trigonal HfMo₃C₂N₂ in P3m1
functional: MACE-MPA-0 (machine-learned potential)
lowest Γ-point phonon frequency excluding acoustic modes (imaginary reported as negative): 53.60 cm-1